* TiP-type AsHf: r2SCAN meta-GGA field gradient Vzz at As 2.56 10²¹ V/m², asymmetry η of the gradient at As 0.00, quadrupole resonance frequency of ⁷⁵As 9.60 MHz, quadrupole coupling of ⁷⁵As 19.2 MHz